LiSr2IO6 (I4/m)
functional: DFT (r2SCAN)
magnetic moment: 0.00 μB/formula unit

LiSr2BiTe (P4/nmm)
functional: vdW-DF3-opt2
net magnetic moment: 0.00 μB per formula unit

GeVTe6 (C2)
functional: DFT (r2SCAN)
net moment per formula unit: 0.00 μB

Hf3MoCN3 (Pm-3m)
functional: DFT (PBEsol)
remark: another spin order may be lower
magnetic moment per formula unit: 0.89 μB

NaSr6BiPo6Te2 (Fm-3m)
functional: r2SCAN+rVV10
net moment: 0.00 μB/formula unit

Cs2Rb5O2Br3 (I4/mmm)
functional: DFT (r2SCAN)
magnetic moment per formula unit: 0.00 μB

Na3Ti2Si2O8(PO4) (Cc)
functional: r2SCAN+rVV10
net magnetic moment: 0.00 μB/formula unit

Bi2Sb2TeSe5S2 (Cm)
functional: r2SCAN+rVV10
total spin moment: 0.00 μB/formula unit